{"formula": "Co", "sg": "Fm-3m", "case": "uniaxial ε_[001] = -3%, ε_⊥ = 0", "xc": "PBEsol+DMFT", "maximum long-time d-shell magnetic moment in the paramagnetic phase [μB]": 0.597, "largest equal-time local magnetic moment of any d shell [μB]": 1.568, "mass enhancement factor": 1.980}
{"formula": "MoSrTlF6", "sg": "P-31c", "xc": "r²SCAN+U", "total magnetic moment per atom [μ_B/atom]": 0.3}
{"formula": "Nb6GeSb", "sg": "P-4m2", "case": "2 + 2 superlattice", "xc": "MS-B86bl", "V/N [Å^3/atom]": 18}
{"formula": "NiRh5", "case": "(110)-oriented film, ~8 Å slab cut parallel to the {100} planes of the cubic parent structure", "xc": "hybrid DFT (HSE06)", "electron work function [eV]": 5.2}
{"formula": "Cs2Ge3Te5 (010) surface", "sg": "C2/m", "case": "4.3 Å thick film", "xc": "r²SCAN+rVV10", "calculated electronic band gap [eV]": 0.8}
{"formula": "beta-Ga2O3", "case": "In_Ga-F_O associate", "xc": "hybrid DFT (HSE06)", "defect magnetic moment μ in the q = +1 state [μB]": 0}
{"formula": "SnRb2O3 (100) surface", "sg": "Cmcm", "xc": "DFT (r2SCAN)", "γ_surf [J m-2]": 0.4}
{"formula": "Zn2Rh4Ba3", "sg": "C2/m", "xc": "DFT (r2SCAN)", "wavelength of the reflectance dip [nm]": 490, "reflectance at the local minimum of the reflection spectrum [%]": 48}
{"formula": "ZrHfAs2", "sg": "P-6m2", "xc": "DFT (r2SCAN)", "calculated E_g (with SOC) [eV]": 0.00}
{"formula": "rocksalt BaO", "sg": "Fm-3m", "xc": "derived from diffusion Monte Carlo on cohesion (with LDA's fixed nodes) and from the RPA on formation and cohesion (on r²SCAN's orbitals)", "amount by which the random phase approximation underestimates the cohesive energy [eV atom⁻¹]": 0.08}
{"formula": "Ir3ZrGe2Si2", "sg": "Pm", "xc": "hybrid DFT (HSE06)", "formation enthalpy [eV atom⁻¹]": -0.5}
{"formula": "Sn2PaRb3S6", "sg": "C2/m", "xc": "r²SCAN+rVV10", "a-axis hole mass m_h,a [mₑ]": 0.58, "hole effective mass along b [mₑ]": 0.63}
{"formula": "RhPd3Bi2O8", "sg": "P-1", "xc": "DFT (r2SCAN)", "Im ε_inter at ħω = 3 eV": 6.7, "Im ε_inter at ħω = 5 eV": 9.1}
{"formula": "ScCuMg2S4", "sg": "I-42m", "xc": "DFT (r2SCAN)", "orientationally averaged effective hole mass (harmonic average) [mₑ]": 2.045, "G_VRH [GPa]": 18.80, "Young's modulus E in the Hill approximation [GPa]": 51.52, "elastic modulus C11 [GPa]": 79.43, "elastic modulus C12 [GPa]": 57.62}
{"formula": "InTiHf2N", "sg": "P4/mmm", "case": "W_Ti defect, 1 of 6 replaced", "xc": "PET-OMAD-S (machine-learned potential)", "substitutional energy [eV]": 1.5}
{"formula": "C6Cl4BrNO", "sg": "P2_1", "xc": "r²SCAN+D3(BJ)", "formation enthalpy [eV atom⁻¹]": 0.0}